Simulation summary

With r2SCAN meta-GGA, we obtain for CaMg3Cu (Cmmm, #65) a ΔEf of -0.10 eV per atom.

Calculations on FrLi2Bi (Pmmn) with r2SCAN+rVV10 yield a convex hull distance ΔE_hull of 0.0 meV atom⁻¹, a mass density of 5.48 g/cc and a formation energy E_f calculated with spin–orbit coupling (SOC) of -0.583 eV per atom.